| Formula | Symmetry | Method | Remark | Mean electronic relative permittivity | Long-wavelength refractive index (mean over directions) |
|---|---|---|---|---|---|
| Mg2SbAs3 | C2 | PBEsol | doubtful | 13.85 | 3.721 |
| Sr2BiSbO6 | C2/m | PBEsol | - | 5.157 | 2.271 |